DFT (r2SCAN) run on WCo2Pt [Fm-3m] finished: theoretical density = 15.62 g/cm3, energy above the convex hull of competing phases = 133 meV per atom, energy of cohesion = 5.77 eV per atom, total density of states (TDOS) at E_F = 0.43 per eV per atom
MN15-L run on ruthenium monoboride [P63/mmc] finished: DOS within ~0.2 eV of E_F = 0.232 states/eV per atom, mean Fermi velocity ⟨v_F⟩ = 7.336 10⁵ m/s
r2SCAN+U+rVV10 run on hexagonal rubidium manganese trichloride finished: maximum integrated spin magnetization within an atomic sphere = 4.44 μ_B, average spin splitting within 1 eV below the valence band maximum = 0.004 eV, mean spin splitting ⟨ΔE_s⟩ of the empty bands (lowest 1 eV) = 0.002 eV, altermagnetic stabilisation energy, min E_other − min E_AM = 7.0 meV per magnetic atom [observed: RbMnCl3 (phase not stated): ordered moment = 3.9 μB (for Mn, 4.2 K, from (100)+(003)+(101) magnetic lines, neutron diffraction)]
DFT (r2SCAN) run on Sc4PtGaO [Cmcm] finished: Ga 4p orbital occupancy per atom = 3.0, occupied Ga 4p band center relative to the Fermi level = -1.46 eV, O 2p orbital occupancy per atom = 4.9, occupied O 2p band center relative to the Fermi level = -6.38 eV
r2SCAN+U run on ilmenite-type NiMnO3 [R-3], (01-12) surface, ending in O over O and Ni finished: surface energy γ = 1.5 J m-2
DFT (r2SCAN) run on Nd3IrO7 [Pm] finished: closest Ir–O contact distance = 1.90 Å, closest Nd–O contact distance = 2.28 Å
optB88-vdW run on Cu3VSe3Te [R3m] finished: electron effective mass m* = 1.58 m₀
MACE-MPA-0 (machine-learned potential) run on CsCl-type PdIn, under uniaxial strain of +1.5% in the [111] direction finished: lowest zone-center optical phonon frequency (negative if imaginary) = 120.0 cm-1